monoclinic YSb3Se6 (P2_1/c) by TASK -> computed band gap E_g 2.08 eV
orthorhombic Na3B5O9·H2O (Pca2_1) by HSE06 -> computed band gap E_g 6.55 eV